Calculated properties

When Sc₇SiS₅ (No. 63) is calculated with r2SCAN, the single-crystal elastic constant C44 is 48.2 GPa, the single-crystal elastic constant C55 is 56.4 GPa and the single-crystal elastic constant C66 is 84.7 GPa.